First-principles data

TaPd2Cu [I4/mmm] was studied in r²SCAN, where its states at Fermi level with spin-orbit coupling equals 0.42 per eV per atom.
Within r²SCAN, MgCuZn [P-4m2] is found to have a quadrupole coupling size (Zn) of 10.4 MHz and a highest NQR line (Zn) of 3.08 MHz.
Ti$_4$Pd$_3$Pt intermetallic [Pmmm] was studied in r²SCAN, where its volume equals 15.7 Å³/atom.
ilmenite AgO$_3$Sb was studied in AFQMC on cohesion (with the RPA's size correction), where its cohesive energy by AFQMC equals 3.90 eV per atom and its share of the cohesive energy that comes from correlation equals 55.6 %.
CaMn$_2$O$_{12}$Sr$_3$Ti$_2$ [Cmm2] was studied in r2SCAN+U, where its electrons per atom (filled shells, Mn 3d) equals 4.8, its band centre from the valence band top (filled shells, Mn 3d) equals -4.36 eV, its electrons per atom (filled shells, Ti 3d) equals 2.0, its band centre from the valence band top (filled shells, Ti 3d) equals -3.56 eV, its electrons per atom (filled shells, O 2p) equals 5.1 and its band centre from the valence band top (filled shells, O 2p) equals -2.49 eV.
Within HSE06+SOC, electron carriers in BS$_4$SbSn [P2$_1$] is found to have a highest power factor over relaxation time (with a coefficient of at least 100 microvolt per K, 300 K) of 9.1 ×10¹⁰ W/(m K² s).
barium nickel osmium oxide (BaNiOsO$_6$) [P312] was studied in r²SCAN, where its formation energy equals -1.59 eV/atom.
Within r²SCAN, FLaO$_3$Se [P2$_1$/c] is found to have a formation energy of -2.59 eV/atom.